{"formula": "zinc-blende BeS", "case": "(110) face", "xc": "r2SCAN+rVV10", "valence band maximum below the vacuum level [eV]": 6.74}
{"formula": "tetragonal Mo₂NbO₆", "sg": "P4₂/mnm", "case": "(110) face", "xc": "DFT (r2SCAN)", "valence band maximum below the vacuum level [eV]": 5.23}
{"formula": "monoclinic AuAsO₄", "sg": "C2/c", "case": "(111̄) face", "xc": "DFT (r2SCAN)", "valence band maximum below the vacuum level [eV]": 7.88}
{"formula": "orthorhombic CrGaSe₃", "sg": "Pnma", "case": "(001) face", "xc": "r2SCAN+rVV10", "valence band maximum below the vacuum level [eV]": 5.64}
{"formula": "CaO", "case": "(110) face, half a layer of CaO termination above CaO, from the bulk band edges", "xc": "DFT (r2SCAN)", "valence band maximum below the vacuum level [eV]": 4.42}
{"formula": "tetragonal SnGa₄Sb₂Se", "sg": "I4̄2m", "case": "(001) face, half a layer of Ga termination above 2 Sb, from the bulk band edges", "xc": "r2SCAN+rVV10", "valence band maximum below the vacuum level [eV]": 4.51}
{"formula": "monoclinic K₂OHBr", "sg": "P2₁/m", "case": "(100) face, H termination above Br, from the bulk band edges", "xc": "DFT (r2SCAN)", "valence band maximum below the vacuum level [eV]": 5.51}
{"formula": "hexagonal CrN₂", "sg": "P6₃/mmc", "case": "(101̄0) face, Cr termination above 4 N, from the bulk band edges", "xc": "DFT (r2SCAN)", "valence band maximum below the vacuum level [eV]": 4.26}